Simulation summary

r2SCAN with HSE06 band edges run on BaSi7N10 in Pc, monoclinic, potassium-on-barium substitution (remark: further charges may be stable) finished: spectral width of the emission at T = 300 K (e⁻ capture, initial q = 0) = 0.67 eV